Computed values

| Formula | Symmetry | Method | Unit cell volume [Å³] | Number of formula units Z |
|---|---|---|---|---|
| orthorhombic SnSi7 | Amm2 | GFN1-xTB (tight binding) | 367.5 | 2 |